Simulation summary

| formula | space group | method | MLIP-predicted specific heat at constant pressure at 300 K [J/(mol K)] | experiment |
|---|---|---|---|---|
| silver aluminium oxide (AgAlO2) | #166 | a learned potential, quasi-harmonic to first order, at constant pressure, without any electrons' part, on a structure that the potential relaxed and DFT didn't | 73.2 | - |
| C40 niobium disilicide (NbSi2) | #180 | a learned potential, quasi-harmonic to first order, at constant pressure, without any electrons' part, on a structure that the potential relaxed and DFT didn't | 65.4 | heat capacity = 64.6 J/(mol K) (298.15 K) |
| CaNiN | P42/mmc | a learned potential, quasi-harmonic to first order, at constant pressure, without any electrons' part, on a structure that the potential relaxed and DFT didn't | 61.2 | - |
| La3Cu3As4 | #220 | a learned potential, quasi-harmonic to first order, at constant pressure, on a structure that the potential relaxed and DFT didn't | 244 | - |
| half-Heusler ZrIrAs | - | a learned potential, quasi-harmonic to first order, at constant pressure, without any electrons' part, on a structure that the potential relaxed and DFT didn't | 70.8 | - |
| MnCd15Sn16As24P8 | #1 | a learned potential, quasi-harmonic to first order, at constant pressure, without any electrons' part, on a structure that the potential relaxed and DFT didn't | 1504 | - |
| Mg3NbNi8Ga4 | Pm-3m | a learned potential, quasi-harmonic to first order, at constant pressure, without any electrons' part, on a structure that the potential relaxed and DFT didn't | 381 | - |
| Zr2TiN2 | #12 | a learned potential, quasi-harmonic to first order, at constant pressure, without any electrons' part, on a structure that the potential relaxed and DFT didn't | 98.5 | - |
| Mn3Co4As4 | #215 | a learned potential, quasi-harmonic to first order, at constant pressure, without any electrons' part, on a structure that the potential relaxed and DFT didn't | 260 | - |
| Co2FeGe | #225 | a learned potential, quasi-harmonic to first order, at constant pressure, without any electrons' part, on a structure that the potential relaxed and DFT didn't | 93.2 | - |